Computed values

| Formula | Space group | Functional | Result |
|---|---|---|---|
| Ag2TeSeS2 | Cc | r2SCAN meta-GGA | average QTAIM charge of Ag 0.42 e; average QTAIM charge of Te 1.07 e; average QTAIM charge of Se -0.54 e; average QTAIM charge of S -0.68 e |
| SrAgGaAl2 | Imm2, no. 44 | r2SCAN meta-GGA | average QTAIM charge of Sr 1.35 e; average QTAIM charge of Ag -0.96 e; average QTAIM charge of Ga -1.28 e; average QTAIM charge of Al 0.44 e |
| FeNiRh | I4mm, no. 107 | r2SCAN meta-GGA | average QTAIM charge of Fe 0.60 e; average QTAIM charge of Ni -0.10 e; average QTAIM charge of Rh -0.50 e |
| KTlAgI3 | P21/m | r²SCAN+rVV10 | average QTAIM charge of K 0.81 e; average QTAIM charge of Tl 0.62 e; average QTAIM charge of Ag 0.30 e; average QTAIM charge of I -0.58 e |
| Cs2Pd2RhS4 | Fmmm, no. 69 | r²SCAN+rVV10 | average QTAIM charge of Cs 0.81 e; average QTAIM charge of Pd 0.28 e; average QTAIM charge of Rh 0.36 e; average QTAIM charge of S -0.63 e |
| CoRh2Ga4 | R-3m | r2SCAN meta-GGA | average QTAIM charge of Co 0.03 e; average QTAIM charge of Rh -1.01 e; average QTAIM charge of Ga 0.50 e |
| Ca2ZnSbAs | P21/m, no. 11 | r²SCAN+rVV10 | average QTAIM charge of Ca 1.44 e; average QTAIM charge of Zn 0.14 e; average QTAIM charge of Sb -1.35 e; average QTAIM charge of As -1.67 e |
| La2Pt5Cu5 | Pmmm, no. 47 | r2SCAN meta-GGA | average QTAIM charge of La 1.71 e; average QTAIM charge of Pt -0.77 e; average QTAIM charge of Cu 0.08 e |